{"formula": "Ge3 S2 Se4", "sg": "P3m1, #156", "xc": "r²SCAN+rVV10", "unit cell volume [Å³]": 197.1, "number of atoms in the cell": 9}
{"formula": "Sb2 Se3 Te2", "sg": "C2/m, #12", "xc": "rev-vdW-DF2", "remark": "doubtful", "unit cell volume (Z = 2) [Å³]": 432.7}